Crystal & Symmetry & Theory & Result & experiment \\
\hline
Sr6Au5Bi & Cmmm & DFT-r2SCAN & N(E$_{F}$) including spin-orbit coupling 0.50 per eV per atom & - \\
LaAu4Al4 & P42/nmc & DFT-r2SCAN & N(E$_{F}$) including spin-orbit coupling 0.37 per eV per atom & - \\
La$_{6}$CoIrAu$_{2}$ & P2$_{1}$/c & DFT-r2SCAN & N(E$_{F}$) including spin-orbit coupling 0.97 per eV per atom & - \\
TaFeAl & Amm2 & DFT-r2SCAN & N(E$_{F}$) including spin-orbit coupling 0.51 per eV per atom; atomisation energy per atom including spin-orbit effects 5.55 eV atom⁻¹ & - \\
TaW6Mo5 & Immm & DFT-r2SCAN & N(E$_{F}$) including spin-orbit coupling 0.40 per eV per atom & - \\
Sc3Zr3MnSb2 & P-62m & DFT-r2SCAN & N(E$_{F}$) including spin-orbit coupling 0.90 per eV per atom & - \\
HfZr$_{2}$N$_{3}$ & Immm & DFT-r2SCAN & N(E$_{F}$) including spin-orbit coupling 0.31 per eV per atom; atomisation energy per atom including spin-orbit effects 7.18 eV atom⁻¹ & - \\
La3In2Sn & P-3m1 & DFT-r2SCAN & N(E$_{F}$) including spin-orbit coupling 0.45 per eV per atom & - \\
Mg$_{2}$AuAl & P6$_{3}$/mmc & DFT-r2SCAN & N(E$_{F}$) including spin-orbit coupling 0.22 per eV per atom & - \\
NdIrIn$_{2}$ & Cmcm & DFT-r2SCAN & N(E$_{F}$) including spin-orbit coupling 0.59 per eV per atom & - \\
SrPu$_{3}$Br$_{8}$ & R$\bar{3}$m & r2SCAN+rVV10 & N(E$_{F}$) including spin-orbit coupling 0.35 per eV per atom & - \\
Pt$_{9}$AuGa$_{2}$ & P4/mmm & DFT-r2SCAN & N(E$_{F}$) including spin-orbit coupling 0.96 per eV per atom & - \\
FrKSb3 & Fmmm & r2SCAN+rVV10 & N(E$_{F}$) including spin-orbit coupling 0.04 per eV per atom & - \\
Hf & P6$_{3}$/mmc & DFT-r2SCAN & N(E$_{F}$) including spin-orbit coupling 1.04 per eV per atom; atomisation energy per atom including spin-orbit effects 5.97 eV atom⁻¹ & Hf (α, A3, P63/mmc): cohesive energy = 148 kcal/mol (heat of sublimation at 298 K) \\
La$_{4}$SiTe$_{2}$S & P2/m & r2SCAN+rVV10 & N(E$_{F}$) including spin-orbit coupling 0.42 per eV per atom & - \\
Sr$_{2}$Pd$_{3}$Sn & R$\bar{3}$m & DFT-r2SCAN & N(E$_{F}$) including spin-orbit coupling 0.40 per eV per atom & - \\
Hf$_{4}$InAl & C2/m & DFT-r2SCAN & N(E$_{F}$) including spin-orbit coupling 0.47 per eV per atom & - \\
Cu$_{3}$Au$_{3}$Al$_{2}$ & Pmmm & DFT-r2SCAN & N(E$_{F}$) including spin-orbit coupling 0.28 per eV per atom & - \\
Sc$_{2}$IrGe & P2$_{1}$/m & DFT-r2SCAN & N(E$_{F}$) including spin-orbit coupling 0.48 per eV per atom & - \\
Ag$_{4}$BiP$_{10}$ & R3m & DFT-r2SCAN & N(E$_{F}$) including spin-orbit coupling 0.19 per eV per atom & - \\
NiCo2Te4 & Fd-3m & DFT-r2SCAN & N(E$_{F}$) including spin-orbit coupling 0.32 per eV per atom & - \\
Rh2Pt8Zn & C2/m & DFT-r2SCAN & N(E$_{F}$) including spin-orbit coupling 1.28 per eV per atom; atomisation energy per atom including spin-orbit effects 4.97 eV atom⁻¹ & - \\
MgHfCuAu & F-43m & DFT-r2SCAN & N(E$_{F}$) including spin-orbit coupling 0.44 per eV per atom & - \\